Computed values

Crystal, Space group, System, Functional, Energy relative to the Cm ordering [meV per atom]
W2AlInS8, No. 12, "C2/m configuration, 0% heteroatomic pairs", HSE06, 10.80